Simulation summary

r²SCAN run on Ba2In6Pt (P-3m1) finished: unscreened plasma energy of free electrons = 3.51 eV, lowest plasmon = 10.53 eV, plasmonic quality −ε1/ε2 at 633 nm = 0.44, sunlight absorbed by an opaque piece = 34 %, daylight through a 10 nm film = 26 %, width of hyperbolic range = 0.00 eV
r²SCAN run on Ge4Ni2SnY4 (C2/m), recoil-free γ-ray resonance absorption by tin-119 finished: isomer shift against CaSnO3 or SnO2 (Sn) = 2.01 mm/s, quadrupole splitting (Sn) = 1.62 mm/s, field gradient Vzz (Sn) = -19.4 ×10²¹ V/m², field gradient's asymmetry (Sn) = 0.27
r2SCAN+rVV10 run on C5H11NO (P21/c) finished: energy above hull = 50 meV/atom, cohesive energy = 4.31 eV/atom, density = 1.18 g/cm³
r²SCAN run on Ba2PPd6Sn (R-3m) finished: plasma frequency = 2.88 eV, rms Fermi velocity = 4.09 ×10⁵ m/s, resistivity times mean free path = 26.5 ×10⁻¹⁶ Ω m², lowest plasma frequency = 2.18 eV, highest plasma frequency = 3.17 eV, resistivity times mean free path along best axis = 22.9 ×10⁻¹⁶ Ω m²
r²SCAN run on AuInNiSc (F-43m) finished: reflectance (450 nm) = 39 %, reflectance (550 nm) = 45 %, reflectance (633 nm) = 54 %, reflectance (650 nm) = 56 %
r2SCAN+rVV10 run on OP2Sr4 (Cmce) finished: highest phonon frequency = 469 cm-1, mean phonon frequency = 165 cm-1, Debye temperature of the mean phonon frequency = 316 K, widest phonon gap = 78 cm-1, zero point energy = 30.7 meV/atom, isochoric specific heat at 298 K = 0.381 J/(g K)
r²SCAN run on CaGeO5Si (C2/c) finished: quadrupole coupling size (Ge) = 58.5 MHz, highest NQR line (Ge) = 9.74 MHz, field gradient Vzz (Si) = -0.97 ×10²¹ V/m², field gradient's asymmetry (Si) = 0.10
r²SCAN run on AgPdIO6 (P-31c) finished: bulk modulus = 91 GPa
r2SCAN+rVV10 run on BiIn2CrS6 (P21/m) finished: elastic constant (C44) = 18.6 GPa, elastic constant (C55) = 15.8 GPa, elastic constant (C66) = 16.1 GPa, elastic constant (C15) = -1.0 GPa, elastic constant (C25) = 3.3 GPa, elastic constant (C35) = 9.2 GPa
r²SCAN run on BiMg4Sn (C2/m) finished: interband ε2 (0.5 eV) = 21, interband ε2 (0.75 eV) = 8.8, interband ε2 (1 eV) = 4.2, interband ε2 (1.25 eV) = 4.1, interband ε2 (1.5 eV) = 5.6, interband ε2 (2 eV) = 12
r²SCAN run on Al2Pd4Y3 (C2/m) finished: states at the Fermi level per eV per atom of its element (Y 4d) = 0.73, states at the Fermi level per eV per atom of its element (Pd 4d) = 0.17, states at the Fermi level per eV per atom of its element (Al 3p) = 0.56
r²SCAN run on AlMn5V4 (P4/mmm) finished: wavelength (dip in reflectance) = 470 nm, reflectance (dip in reflectance) = 46 %
r2SCAN+rVV10 run on SrSn2I6 (C2/m) finished: bulk modulus = 14 GPa
r²SCAN run on Co75Mo13B12 metallic glass (remark: a learned potential made the glass) finished: density = 8.857 g/cm³, mean coordination = 12.37, mean bond length = 2.493 Å, formation energy = 0.127 eV/atom
r²SCAN run on AgAlCd2O4 (I-42m) finished: net magnetic moment = 0.0 μB/atom
r²SCAN run on tin(II) oxide carbodiimide (Pccn) finished: bulk over shear modulus = 1.32, longitudinal sound speed = 3.31 km/s, transverse sound speed = 2.03 km/s, mean sound speed = 2.25 km/s, Debye temperature = 260 K, minimum lattice thermal conductivity = 0.62 W/(m K)
HSE06 run on Gd4ReBr4 (P4/ncc) finished: calculated band gap = 0.5 eV
r²SCAN run on BePO2N (Cm), (001) surface (remark: may be polar) finished: surface energy = 1.6 J/m2
r2SCAN+rVV10 with HSE06 band edges run on Zr2Se3S (Pmn21), S vacancy, in the growth that favours it most (remark: further charges may be stable) finished: formation energy with Fermi level at valence band top (charge +2) = 0.45 eV, formation energy with Fermi level at valence band top (charge +1) = 1.30 eV, formation energy with Fermi level at valence band top (charge 0) = 2.46 eV
r²SCAN run on KNaNbO5Sm (P4/nmm) finished: mean phonon frequency (K) = 107 cm-1, mean phonon frequency (Na) = 239 cm-1, mean phonon frequency (Sm) = 128 cm-1, mean phonon frequency (Nb) = 278 cm-1, mean phonon frequency (O) = 410 cm-1
r2SCAN+rVV10 run on barium stannate (100) covered by Sr3P4 (100) finished: shortest distance across = 2.39 Å
r²SCAN run on B12Nb11OW (Amm2), spin polarisation off finished: volume = 11 Å³/atom
r²SCAN run on ordered LaNi2Sn1.5Ge0.5 (P-4m2) finished: states at the Fermi level per eV per atom of its element (La 5d) = 0.78, states at the Fermi level per eV per atom of its element (La 4f) = 0.088, states at the Fermi level per eV per atom of its element (Ni 3d) = 0.66, states at the Fermi level per eV per atom of its element (Sn 5s) = 0.040, states at the Fermi level per eV per atom of its element (Sn 5p) = 0.43, states at the Fermi level per eV per atom of its element (Ge 4s) = 0.056
r2SCAN+U+rVV10 run on RbCrSn2Cl8 (P-1) finished: volume = 28 Å³/atom
r2SCAN+rVV10 run on thallium indium diselenide (100) covered by silver (110), lattice match 4 (remark: this method failed a lab check: work of separation) finished: work of separation = 0.723 J/m²
r2SCAN with HSE06 band edges run on AsO5Sb (P212121), interstitial hydrogen (H_i), in the growth limit that most favours this defect (remark: further charges may be stable) finished: formation energy with Fermi level at valence band top (charge +1) = -2.46 eV
r2SCAN+rVV10 run on GaHg3I (P1) finished: nearest neighbours (Hg–Ga) = 2.70 Å, nearest neighbours (Ga–I) = 2.79 Å
r²SCAN run on Au5Sn (P-1) finished: mean interband ε2 from 800 to 2500 nm = 43
SCAN+rVV10 run on orthorhombic tridymite (silica) (C2221), +1.6% [100] uniaxial strain, lateral dimensions fixed finished: energy relative to the unstrained cell = 0.581 meV/atom, uniaxial stress, positive in tension = 1.044 GPa
HSEsol run on ordered Hg0.5Cd0.5Te (R3m) finished: formation energy = -0.4 eV/atom
HSE06 run on monoclinic hafnium oxide, nitrogen at the oxygen position paired with magnesium at the hafnium position (N_O–Mg_Hf) (remark: the host may rearrange around Mg_Hf–N_O(+5); Mg_Hf–N_O(+5) may not be converged) finished: net spin moment (charge +5) = 0 μB
r²SCAN run on AlB4Sc (Pbam) finished: mean Bader basin volume (Sc) = 9.7 Å³, mean Bader basin volume (Al) = 4.2 Å³, mean Bader basin volume (B) = 10.5 Å³